Computed values

YCo4Ga8 (I4/mmm) by r2SCAN → ρλ figure of merit along the worst transport axis 25.1 ×10⁻¹⁶ Ω m²
MnNi6Ga (P4/mmm) by LAK (remark: doubtful) → ΔEf -0.22 eV atom⁻¹
ScAu4Zn2Al (R-3m) by r2SCAN (remark: metallic, and in good metals electrons carry most of the heat) → B/G ratio 4.35, speed of sound (longitudinal) 3.53 km/s, transverse elastic wave velocity vt 1.48 km/s, average elastic wave velocity vm 1.68 km/s, characteristic Debye temperature Θ 195 K, glass limit of κ_lat 0.55 W/m-K
6H-perovskite Ba3BiIr2O9 by r2SCAN → minimum Ir–O interatomic distance 1.97 Å, minimum Bi–O interatomic distance 2.27 Å, minimum Ba–O interatomic distance 2.76 Å
Ag2Cr2SnS6 (C2/m) by r2SCAN → me* 3.10 m₀
P42/nmc ZrO2(100) on Pcca BiGaO3(001), fit 3 by r²SCAN+rVV10 → ideal work of separation (W_sep) 1.14 J/m2, shortest interatomic distance across the interface 2.08 Å, interfacial dipole -0.0704 eV
Nb2IrSe6 (C2/m) by r²SCAN+rVV10 → 5d-projected electron count per Ir site in the occupied bands 7.7, barycentre of the filled part of the Ir 5d band referenced to the Fermi energy -4.19 eV, 4d-projected electron count per Nb site in the occupied bands 4.0, 4p-projected electron count per Se site in the occupied bands 4.3, barycentre of the filled part of the Se 4p band referenced to the Fermi energy -3.92 eV
Zn2Sn2GeO8 (C2/m) by r2SCAN → me* 0.28 m₀
CrB-type VB, spin-orbit: if heavy by r²SCAN with the coupling to phonons → r2SCAN electronic specific heat coefficient γ, including any spin-orbit correction 1.63 mJ/(mol K²)
YNbAl (P4/nmm) by r2SCAN → reflectance trough wavelength 440 nm, minimum reflectance of the dip 48 %
delta-AuSn (P63/mmc), -0.5% uniaxial strain along [0001] by PET-MAD-S 1.6 (machine-learned potential) → lowest Γ-point phonon frequency excluding acoustic modes (imaginary reported as negative) 46.99 cm⁻¹
Ca2N2S (C2/c) by HSE06 → computed band-gap energy 1.71 eV